formula & space group & functional & remark & result \\
\hline
Hf₂N₂Se & Immm & HSE06 hybrid DFT & - & cell volume (10 atoms) 175.1 Å³; volume per atom 17.51 Å³ \\
Pd₄Mo & I4/m & MEAM (force field) & - & cell volume 148.1 Å³; number of atoms in the cell 10 \\
Ni₃PtCo & R3m & DFT (PBEsol) & - & conventional cell volume (hexagonal axes) 174.7 Å³; number of atoms in the cell 15 \\
VLiCsKTe₄ & I-4 & HSE06 hybrid DFT & - & cell volume V (16 atoms) 632.5 Å³ \\
HfZrTiO6 & P3m1 & DFT (PBE) & - & cell volume V (9 atoms) 94.58 Å³ \\
PtFe₃Hf₄ & P4/mmm & DFT (PBEsol) & - & conventional cell volume 124.8 Å³; number of formula units Z 1 \\
Al₂O₂Se & I4/mmm & DFT (PBEsol) & - & cell volume 122.6 Å³; number of formula units Z 2 \\
Zn₂Ge₂AsP₃ & C2 & HSE06 hybrid DFT & - & unit cell volume (16 atoms) 331.8 Å³ \\
PbCl₄ (lead tetrachloride) & I-43m & DFT (PBE) & - & conventional cell volume (Z = 2) 539.9 Å³ \\
SnAu₃Na₂ & R-3m & r2SCAN meta-GGA & - & volume of the unit cell (hexagonal axes, Z = 3) 384.5 Å³ \\
CsSrCl3 & Cmcm & PBE+D3(BJ) & - & unit cell volume (20 atoms) 684.0 Å³ \\
Sn₂MgBa₂ & C2/m & DFT (PBEsol) & - & unit-cell volume 677.9 Å³; number of formula units Z 4 \\
RbBa3Bi4O12 & R-3c & r2SCAN meta-GGA & - & unit cell volume (hexagonal axes, Z = 6) 1949 Å³; volume per atom 16.24 Å³ \\
wurtzite zinc sulfide & P6₃mc & DFT (PBE) & - & unit cell volume 80.81 Å³; number of atoms in the cell 4; volume per atom 20.20 Å³ \\
Bi₂AuNi₉ & P4/mmm & DFT (PBEsol) & - & unit cell volume (Z = 1) 155.3 Å³; volume per atom 12.95 Å³ \\
AuCu3-type Pd₃La & - & DFT (PBEsol) & - & unit-cell volume 71.49 Å³; number of formula units Z 1 \\
In₂CdZn₃P₂N₈ & P1 & r²SCAN+SOC & - & unit cell volume 191.4 Å³; number of atoms in the cell 16 \\
MgSr₃N & Pm-3m & SOGGA & - & unit cell volume (Z = 1) 148.6 Å³ \\
HgCs₂SiTe₄ & P2/c & r²SCAN+rVV10 & - & volume of the conventional unit cell (Z = 2) 651.7 Å³ \\
Ga₂In₃As₂Sb₃ & R3m & DFT (PBE) & - & cell volume V (hexagonal axes) 940.8 Å³; number of formula units Z 3 \\
Au2Al2Se3Te & C2 & r2SCAN meta-GGA & - & unit cell volume 411.5 Å³; number of formula units Z 2 \\
ZnAlRh₂ & P4/mmm & PET-OMAD-S (machine-learned potential) & - & conventional cell volume (4 atoms) 52.32 Å³ \\
InZnNaCl₄ & Pnma & r²SCAN+rVV10 & - & unit cell volume 722.7 Å³; number of atoms in the cell 28; volume per atom 25.81 Å³ \\
Al (aluminum) & R-3m & DFT (PBEsol) & doubtful: two programs disagree under PBEsol & volume of the conventional unit cell (hexagonal axes, 36 atoms) 834.6 Å³ \\
Ga₂ZnSr₆ & Immm & r2SCAN meta-GGA & - & unit-cell volume 1388 Å³; number of atoms in the cell 36 \\
Ti2VMo2 & R-3m & r2SCAN meta-GGA & - & cell volume (hexagonal axes) 230.9 Å³; number of formula units Z 3; volume per atom 15.39 Å³ \\
Sn₃FeRe₂ & Cmmm & DFT (PBEsol) & - & cell volume (Z = 2) 231.0 Å³ \\
RaWS4 & I41/acd & r2SCAN meta-GGA & - & conventional cell volume (Z = 16) 3232 Å³ \\
ZnGe₂Te & P-3m1 & r2SCAN meta-GGA & - & unit cell volume 209.0 Å³; number of formula units Z 2 \\
GaHg₂Ca₃ & P4/mmm & HSE06 hybrid DFT & - & cell volume V (6 atoms) 158.9 Å³; volume per atom 26.48 Å³ \\
hexagonal close-packed zinc & - & DFT (PBEsol) & - & volume of the unit cell 28.41 Å³; number of atoms in the cell 2; volume per atom 14.20 Å³ \\
MoHfO₅ & C2/m & DFT (PBEsol) & - & conventional cell volume 393.9 Å³; number of formula units Z 4 \\